First-principles data

r²SCAN gives the niobium cobalt arsenide NbCoAs2 in Pnma, #62 a mean Bader basin volume V_Bader of Nb of 13.8 Å3, a mean Bader basin volume V_Bader of Co of 11.4 Å3 and a mean Bader basin volume V_Bader of As of 18.0 Å3.
r²SCAN predicts that the rubidium sodium magnesium fluoride Rb2NaMgF6 in Fm-3m, #225 has a mean Bader basin volume V_Bader of Rb of 23.7 Å3, a mean Bader basin volume V_Bader of Na of 7.6 Å3, a mean Bader basin volume V_Bader of Mg of 4.3 Å3 and a mean Bader basin volume V_Bader of F of 15.3 Å3.